DFT results

LDA gives TeW3 [Pm-3n, no. 223] a volume of the conventional unit cell (8 atoms) of 130.7 Å³. PET-OMat-S (machine-learned potential) gives AlIn2N5Sc2 [R3m, no. 160] a volume of the conventional unit cell (hexagonal axes) of 345.3 Å³ and a number of formula units Z of 3.